DFT results

| Crystal | Symmetry | System | Theory | Result |
|---|---|---|---|---|
| Ta5W4B2 | Pmmn | (001) slab | r2SCAN meta-GGA | electron work function 3.96 eV |
| Mn5Rh6Al | Immm | - | r2SCAN meta-GGA | maximum sphere-projected spin moment 3.89 μ_B |